tetragonal Li<sub>2</sub>NpF<sub>8</sub> (I4/mmm) / r2SCAN+U / ⟨V<sub>Bader</sub>⟩(Li): 3.5 Å3 / ⟨V<sub>Bader</sub>⟩(Np): 13.0 Å3 / ⟨V<sub>Bader</sub>⟩(F): 14.1 Å3
tetragonal YHgPb<sub>2</sub> (P4/mmm) / r²SCAN / ⟨V<sub>Bader</sub>⟩(Y): 17.7 Å3 / ⟨V<sub>Bader</sub>⟩(Hg): 28.4 Å3 / ⟨V<sub>Bader</sub>⟩(Pb): 30.2 Å3
tetragonal MgMnAu<sub>2</sub> (P4/mmm) / r²SCAN / ⟨V<sub>Bader</sub>⟩(Mg): 5.5 Å3 / ⟨V<sub>Bader</sub>⟩(Mn): 11.8 Å3 / ⟨V<sub>Bader</sub>⟩(Au): 25.1 Å3
monoclinic Ca<sub>4</sub>AgAu<sub>2</sub> (Cm) / r²SCAN / ⟨V<sub>Bader</sub>⟩(Ca): 17.4 Å3 / ⟨V<sub>Bader</sub>⟩(Ag): 44.3 Å3 / ⟨V<sub>Bader</sub>⟩(Au): 43.5 Å3
Gd3Al5O12 (Ia-3d) / r²SCAN / ⟨V<sub>Bader</sub>⟩(Gd): 13.6 Å3 / ⟨V<sub>Bader</sub>⟩(Al): 3.4 Å3 / ⟨V<sub>Bader</sub>⟩(O): 13.7 Å3
KP4N7 (Pnma) / r²SCAN / ⟨V<sub>Bader</sub>⟩(K): 18.9 Å3 / ⟨V<sub>Bader</sub>⟩(P): 3.4 Å3 / ⟨V<sub>Bader</sub>⟩(N): 15.6 Å3
monoclinic CaPbAc<sub>2</sub>O<sub>6</sub> (P2<sub>1</sub>/c) / r²SCAN / ⟨V<sub>Bader</sub>⟩(Ca): 11.1 Å3 / ⟨V<sub>Bader</sub>⟩(Pb): 13.5 Å3 / ⟨V<sub>Bader</sub>⟩(Ac): 21.9 Å3 / ⟨V<sub>Bader</sub>⟩(O): 14.8 Å3
trigonal LaZrSbO<sub>6</sub> (P-31c) / r²SCAN / ⟨V<sub>Bader</sub>⟩(La): 19.5 Å3 / ⟨V<sub>Bader</sub>⟩(Zr): 10.2 Å3 / ⟨V<sub>Bader</sub>⟩(Sb): 8.9 Å3 / ⟨V<sub>Bader</sub>⟩(O): 15.4 Å3
tetragonal BaCa<sub>2</sub>Ag<sub>2</sub> (I4/mmm) / r²SCAN / ⟨V<sub>Bader</sub>⟩(Ba): 34.3 Å3 / ⟨V<sub>Bader</sub>⟩(Ca): 19.2 Å3 / ⟨V<sub>Bader</sub>⟩(Ag): 47.5 Å3
rhombohedral La<sub>8</sub>AsTe<sub>4</sub>S<sub>3</sub> (R-3m) / r2SCAN+rVV10 / ⟨V<sub>Bader</sub>⟩(La): 23.9 Å3 / ⟨V<sub>Bader</sub>⟩(As): 34.0 Å3 / ⟨V<sub>Bader</sub>⟩(Te): 41.6 Å3 / ⟨V<sub>Bader</sub>⟩(S): 29.0 Å3
monoclinic Cs<sub>2</sub>Rb<sub>3</sub>SrBr<sub>6</sub> (C2/m) / r2SCAN+rVV10 / ⟨V<sub>Bader</sub>⟩(Cs): 43.3 Å3 / ⟨V<sub>Bader</sub>⟩(Rb): 34.5 Å3 / ⟨V<sub>Bader</sub>⟩(Sr): 20.6 Å3 / ⟨V<sub>Bader</sub>⟩(Br): 50.9 Å3
rhombohedral Ba<sub>2</sub>OS (R-3m) / r2SCAN+rVV10 / ⟨V<sub>Bader</sub>⟩(Ba): 26.1 Å3 / ⟨V<sub>Bader</sub>⟩(O): 19.2 Å3 / ⟨V<sub>Bader</sub>⟩(S): 33.3 Å3